Formula	Space group	Theory	Result
Sn3La5Br	P6_3/mcm	r2SCAN meta-GGA	percent expansion of the a axis for 1% volume expansion 0.24; axial strain εc (%) at a volume strain of 1% 0.51
Ca4SbAsO	I4mm	r2SCAN meta-GGA	percent expansion of the a axis for 1% volume expansion 0.29; axial strain εc (%) at a volume strain of 1% 0.42
CoLaSi3	I4mm	r2SCAN meta-GGA	percent expansion of the a axis for 1% volume expansion 0.35; axial strain εc (%) at a volume strain of 1% 0.29
Ta4N5	I4/m	r2SCAN meta-GGA	percent expansion of the a axis for 1% volume expansion 0.37; axial strain εc (%) at a volume strain of 1% 0.27
LaB2C2	P4/mbm	r2SCAN meta-GGA	percent expansion of the a axis for 1% volume expansion 0.21; axial strain εc (%) at a volume strain of 1% 0.58
CrLi2F6	P2_1/c	r2SCAN+U	percent expansion of the a axis for 1% volume expansion 0.33; axial strain εb (%) at a volume strain of 1% 0.33; axial strain εc (%) at a volume strain of 1% 0.33
V4SrNa2O12	P4/nbm	r2SCAN meta-GGA	percent expansion of the a axis for 1% volume expansion 0.25; axial strain εc (%) at a volume strain of 1% 0.49
Al2Ga2Nd	I4/mmm	r2SCAN meta-GGA	percent expansion of the a axis for 1% volume expansion 0.34; axial strain εc (%) at a volume strain of 1% 0.32